According to DFT-HSE06, La replacing Hf (La_Hf) in orthorhombic hafnium dioxide in Pca21 (remark: the host may rearrange around La_Hf(+1)) has a trap level E_t − E_v (+/0) of 0.59 eV and a trap depth E_c − E_t (+/0) of 5.50 eV.

At the DD-RSH-CAM level, a missing O atom (v_O) in tetragonal PZT 25/75 in I4mm (4b (0, 0.5, 0.07)) shows a trap level E_t − E_v (2+/+) of 2.82 eV and a trap level E_t − E_v (+/0) of 3.46 eV.